1. SrCu(SO4)2 in P-1, at 300 K: r2SCAN κ_lat (a axis) 2.6 W/m-K, κ_lat (b axis) 1.8 W/m-K, κ_L,c 1.4 W/m-K
2. CuO2F in C2221, no. 20, temp. 300 K: r2SCAN+rVV10 lattice thermal conductivity (k_L) 9.3 W/m-K, lattice thermal conductivity without isotope scattering 9.4 W/m-K, lattice contribution to the thermal conductivity with 100 nm grains 7.0 W/m-K, lattice contribution to the thermal diffusivity 3.0 mm²/s, constant-volume heat capacity 3.07 MJ/(m³ K), heat-capacity-weighted anharmonic phonon linewidth as a percentage of frequency 1.7